Calculations on WY2 [I4/mmm, tetragonal] with r2SCAN yield a cell volume V of 159.1 Å³ and a number of formula units Z of 2. Calculations on Rb3TcF8 [P63mc] with r2SCAN yield a volume of the conventional unit cell of 413.5 Å³, a number of atoms in the cell of 24 and a volume per atom of 17.23 Å³. With PBE, we obtain for NbWHf2O8 [Immm] a cell volume of 291.2 Å³ and a number of atoms in the cell of 24. With r2SCAN, we obtain for Al7InGd8O24 [P-1, triclinic] a volume of the unit cell of 430.8 Å³ and a number of atoms in the cell of 40. With PBEsol, we obtain for Sn7Si2C3 [P3m1, trigonal] a volume of the conventional unit cell (12 atoms) of 242.2 Å³. With PBEsol, we obtain for B20 RuGe [P213, cubic] a cell volume V of 112.5 Å³ and a number of formula units Z of 4. Calculations on Bi3Mg2La [Pmc21, orthorhombic] with r2SCAN+rVV10 yield a conventional cell volume of 360.7 Å³ and a number of formula units Z of 2. With MACE-MPA-0+D3(BJ) (machine-learned potential), we obtain for antimony telluride [Pnma, orthorhombic] a unit-cell volume of 648.8 Å³ and a number of formula units Z of 4. Calculations on CdZnAt4 [P2221, orthorhombic] with HSE06 yield a unit cell volume of 556.8 Å³ and a number of atoms in the cell of 12. With bond-order (force field), we obtain for Cd3SeTe2 [Cm, monoclinic] a unit cell volume (24 atoms) of 761.1 Å³ and a volume per atom of 31.71 Å³. With r2SCAN, we obtain for scandium oxyorthosilicate [C2/c, monoclinic] a cell volume (Z = 12) of 1158 Å³ and a volume per atom of 12.06 Å³. Calculations on AgPd2Ti2 [P4/mbm, tetragonal] with PBEsol yield a volume of the unit cell of 159.1 Å³ and a number of atoms in the cell of 10.